First-principles data

DFT (PBEsol) run on Ru2TaTi (P4/mmm) finished: cell volume V = 59.15 Å³, number of atoms in the cell = 4
DFT (r2SCAN) run on OsTaTi4 (P3m1) finished: cell volume V = 97.32 Å³, number of formula units Z = 1, volume per atom = 16.22 Å³
DFT (r2SCAN) run on AuCuS (Cmme) finished: cell volume V (Z = 4) = 264.4 Å³
hybrid DFT (HSE06) run on SnAlV3Nb3 (R3) finished: cell volume V (hexagonal axes, Z = 3) = 387.1 Å³